{"compound": "Sc2AsS", "space_group": "P63/mmc, hexagonal", "method": "SCAN", "near-Fermi-level density of states (DOS, window half-width ≈ 0.2 eV) [states/eV per atom]": 0.448}
{"compound": "CaNi2Cu4(101) surface", "space_group": "I4/mmm, tetragonal", "system": "7.6 Å film", "method": "r2SCAN meta-GGA", "near-Fermi-level density of states (DOS, window half-width ≈ 0.2 eV) [states/eV per atom]": 0.576}
{"compound": "Y2AgGe", "space_group": "Amm2, orthorhombic", "system": "on the lattice of Y2AgSi", "method": "DFT (PBEsol)", "near-Fermi-level density of states (DOS, window half-width ≈ 0.2 eV) [states/eV per atom]": 0.757, "average vF [10⁵ m/s]": 2.630, "free-carrier plasma energy averaged over all directions [eV]": 2.524, "direction-averaged ρλ [10⁻¹⁶ Ω m²]": 26.20}
{"compound": "Zr5C2N3", "space_group": "P-6m2, hexagonal", "method": "OFR2", "near-Fermi-level density of states (DOS, window half-width ≈ 0.2 eV) [states/eV per atom]": 0.493}